Simulation summary

According to GGA-PBE, Ba₂CuGaS₄ (Fddd, orthorhombic) has a ρ_calc of 4.44 g/cm3, a ΔE vs. competing phases of 60 meV/atom and a cohesive energy (E_coh) of 4.07 eV per atom.
According to r2SCAN+U, CsMnFeF₆ (Imma, orthorhombic) has a ρ_calc of 3.98 g/cm3 and a ΔE vs. competing phases of -18 meV/atom.
At the r²SCAN level, cesium tetrafluoroborate (CsBF₄) (P4₂/nmc, tetragonal) shows a ρ_calc of 3.31 g/cm3, a ΔE vs. competing phases of -230 meV/atom and a cohesive energy (E_coh) of 4.95 eV per atom. In the lab, CsBF4 (barite type, Pnma) shows a density of 3.305 g/cm³.
At the r2SCAN+D4 level, nitryl chloride (NO₂Cl) (Cmc2₁, orthorhombic) shows a ρ_calc of 1.90 g/cm3 and a ΔE vs. competing phases of 31 meV/atom.
At the r2SCAN+rVV10 level, BaInGaTe₄ (P4/nbm, tetragonal) shows a ρ_calc of 5.56 g/cm3 and a cohesive energy (E_coh) of 3.49 eV per atom.
At the GGA-PBE level, DyCuGe (P6₃mc, hexagonal) shows a ρ_calc of 8.68 g/cm3, a ΔE vs. competing phases of -56 meV/atom and a DOS(E_F) of 0.17 per eV per atom.
At the r²SCAN level, rubidium auride (RbAu) (I4₁/amd, tetragonal) shows a ρ_calc of 6.49 g/cm3 and a cohesive energy (E_coh) of 2.41 eV per atom. As measured, RbAu (CsCl type, Pm-3m) has a density of 6.78 g/cm³.
According to GGA-PBEsol, MnU₂O₆ (Immm, orthorhombic) has a ρ_calc of 9.77 g/cm3 and a DOS(E_F) of 1.04 per eV per atom.
At the r²SCAN level, TbMgNi₂Sb₂ (R3m, rhombohedral) shows a ρ_calc of 7.54 g/cm3 and a DOS(E_F) of 0.394 per eV per atom.
According to r²SCAN, cesium telluride (Cs₂Te) (P6₃/mmc, hexagonal) has a ρ_calc of 4.45 g/cm3, a ΔE vs. competing phases of 19 meV/atom and a cohesive energy (E_coh) of 2.43 eV per atom. Experimentally, Cs2Te (Pnma) has a density of 4.3 g/cm³ (pycnometric).
According to r2SCAN+U+rVV10, Na2Fe3O6 (P-1) has a ρ_calc of 4.11 g/cm3 and a ΔE vs. competing phases of 47 meV/atom.
At the r²SCAN level, Yb₇LuPd₈ (Pm-3m, cubic) shows a ρ_calc of 11.25 g/cm3, a ΔE vs. competing phases of 13 meV/atom, a cohesive energy (E_coh) of 4.05 eV per atom and a DOS(E_F) of 1.87 per eV per atom.
At the r2SCAN+rVV10 level, FeBr₂·2H₂O (C2/m, monoclinic) shows a ρ_calc of 3.41 g/cm3, a ΔE vs. competing phases of -22 meV/atom and a cohesive energy (E_coh) of 3.51 eV per atom.
At the r²SCAN level, LiFe₆PdN₂ (P4/mmm, tetragonal) shows a ρ_calc of 7.13 g/cm3, a ΔE vs. competing phases of 40 meV/atom, a cohesive energy (E_coh) of 4.49 eV per atom and a DOS(E_F) of 0.40 per eV per atom.
At the GGA-PBEsol level, KTlAg2Se2 (P21/m) shows a ρ_calc of 7.19 g/cm3.
According to r²SCAN, BaPdSn (P4/nmm, tetragonal) has a ρ_calc of 6.66 g/cm3, a cohesive energy (E_coh) of 3.85 eV per atom and a DOS(E_F) of 0.88 per eV per atom.
According to r²SCAN, CuScS₂ (P3m1, trigonal) has a ρ_calc of 3.95 g/cm3 and a ΔE vs. competing phases of -32 meV/atom.
At the r2SCAN+rVV10 level, NaLiFe₂Te₄ (I-42m, tetragonal) shows a ρ_calc of 4.41 g/cm3, a ΔE vs. competing phases of 130 meV/atom and a cohesive energy (E_coh) of 3.20 eV per atom.
According to r2SCAN+U, NaFe(PO₄)(OH) (P-1, triclinic) has a ρ_calc of 3.40 g/cm3.
According to r²SCAN, NaSbIF₃ (P-1, triclinic) has a ρ_calc of 4.43 g/cm3, a ΔE vs. competing phases of 20 meV/atom and a cohesive energy (E_coh) of 3.45 eV per atom.
According to r2SCAN+rVV10, Cu2IBr (P-4m2) has a ρ_calc of 5.67 g/cm3 and a cohesive energy (E_coh) of 3.03 eV per atom.
According to r²SCAN, Mn₂PN₃ (Cmc2₁, orthorhombic) has a ρ_calc of 4.61 g/cm3, a ΔE vs. competing phases of -149 meV/atom and a cohesive energy (E_coh) of 4.71 eV per atom.
According to r²SCAN, ScWO₄ (P-1, triclinic) has a ρ_calc of 7.06 g/cm3, a ΔE vs. competing phases of 24 meV/atom and a cohesive energy (E_coh) of 6.79 eV per atom.
At the r2SCAN+D4 level, SbCl5·H2O (P1) shows a ρ_calc of 2.58 g/cm3 and a ΔE vs. competing phases of 118 meV/atom.